First-principles data

Within r2SCAN, Sr3Y(BO3)3 in R-3 is found to have an electron density of states mass of 0.57 m_e, an effective density of conduction states at 300 K of 1.1e+19 per cm³, a distance to the next conduction band of 0.47 eV, a hole mass of 8.9 m_e, a hole density of states mass of 16 m_e and an effective density of valence states at 300 K of 1.6e+21 per cm³. BaGdCuTe3 in Cmcm was studied in r2SCAN+rVV10, where its electron density of states mass equals 0.65 m_e, its effective density of conduction states at 300 K equals 1.3e+19 per cm³, its distance to the next conduction band of its spin equals 0.45 eV, its hole mass equals 0.52 m_e, its hole density of states mass equals 0.59 m_e and its effective density of valence states at 300 K equals 1.1e+19 per cm³. Ag2FeCrO4 in P-3m1 was studied in r2SCAN+U, where its electron density of states mass equals 0.75 m_e, its effective density of conduction states at 300 K equals 1.6e+19 per cm³, its distance to the next conduction band of its spin equals 0.25 eV, its distance to the conduction bottom of the other spin equals 0.19 eV, its hole mass equals 2.6 m_e and its hole density of states mass equals 2.0 m_e. Cs3TmF6 in P-1 was studied in r2SCAN, where its electron density of states mass equals 0.49 m_e, its effective density of conduction states at 300 K equals 8.6e+18 per cm³, its distance to the next conduction band equals 1.27 eV, its hole mass equals 9.0 m_e, its hole density of states mass equals 9.1 m_e and its effective density of valence states at 300 K equals 6.9e+20 per cm³. C18S2F10 in P-1 was studied in r2SCAN+rVV10, where its electron density of states mass equals 3.0 m_e, its effective density of conduction states at 300 K equals 1.3e+20 per cm³, its distance to the next conduction band equals 0.45 eV, its hole mass equals 5.1 m_e, its hole density of states mass equals 5.9 m_e and its effective density of valence states at 300 K equals 3.6e+20 per cm³. Within r2SCAN, SrHfF6 in P21/c is found to have an electron density of states mass of 0.98 m_e, an effective density of conduction states at 300 K of 2.4e+19 per cm³, a distance to the next conduction band of 0.06 eV, a hole density of states mass of 34 m_e, an effective density of valence states at 300 K of 5e+21 per cm³ and a distance to the next valence band of 0.00 eV. Within r2SCAN+U, orthorhombic Cr2Mo3O12 is found to have an electron density of states mass of 8.2 m_e, an effective density of conduction states at 300 K of 5.9e+20 per cm³, a distance to the next conduction band of its spin of 0.00 eV, a hole mass of 39 m_e, a hole density of states mass of 16 m_e and an effective density of valence states at 300 K of 1.6e+21 per cm³. K2LiScBr6 in Fm-3m was studied in r2SCAN+rVV10, where its electron density of states mass equals 9.3 m_e, its effective density of conduction states at 300 K equals 7.1e+20 per cm³, its distance to the next conduction band equals 0.00 eV, its hole mass equals 1.4 m_e, its hole density of states mass equals 5.9 m_e and its effective density of valence states at 300 K equals 3.6e+20 per cm³.